Compound, Symmetry, System, Method, Remark, Result
CdBeTe2, Pmc2_1, calculated at 600 K, r²SCAN+rVV10, -, lattice thermal conductivity κL 3.0 W m⁻¹ K⁻¹; κL (isotopically pure) 3.1 W m⁻¹ K⁻¹; phonon thermal conductivity for a grain size of 100 nm 1.9 W m⁻¹ K⁻¹; phonon thermal diffusivity 2.1 mm²/s; volumetric specific heat at constant volume 1.45 MJ/(m³ K); heat-capacity-weighted anharmonic phonon linewidth as a percentage of frequency 2.4
manganese telluride (MnTe), P2_1/m, -, r²SCAN+rVV10, -, effective hole mass for density of states calculations 1.7 m0; hole effective density of states (Nv) at 300 K 5.4e+19 cm^-3; separation of the two highest valence bands in the VBM spin channel 0.26 eV
amorphous Zr67B19La14, -, -, r²SCAN, a learned potential made the glass, 300 K resistivity by the Kubo-Greenwood (KG) method 171 μΩ-cm
CoNi2Si4, R-3m, at the lattice parameters of PtNi2Si4, PBEsol, -, K0 128 GPa
LiLa2ScS5, Cmc2_1, -, r²SCAN, -, splitting of the top two valence bands 0.02 eV
KI4, P1, -, r²SCAN+rVV10, -, orbital-resolved DOS at EF for I 5p (eV⁻¹ per I atom) 0.18
scandium niobate (ScNbO4), P2_12_12, -, PBEsol, -, static dielectric constant κ 80
ZnBeS2, Pna2_1, hole carriers, r²SCAN + SOC, -, maximum power factor per unit relaxation time (PF/τ) for Seebeck magnitudes ≥ 100 μV/K at 300 K 8.4 ×10¹⁰ W/(m K² s)